Calculated properties

Task: estimate the r2SCAN result for a WC-type VN(10$\bar{1}$1) slab [P$\bar{6}$m2].
Answer: surface energy γ 3.3 J/m^2

Q: What does r2SCAN give for hexagonal Ba$_{3}$Sr$_{4}$(BO$_{3}$)$_{3}$F$_{5}$ [P6$_{3}$mc]?
A: The EFG V$_{zz}$ (Ba) is 9.34 ×10²¹ V/m², the EFG asymmetry parameter η at the Ba site is 0.13, the Ba NQCC (absolute value) is 53.3 MHz, the highest zero-field quadrupole resonance frequency of the Ba nuclei is 26.7 MHz, the EFG V$_{zz}$ (B) is 2.59 ×10²¹ V/m² and the EFG asymmetry parameter η at the B site is 0.03.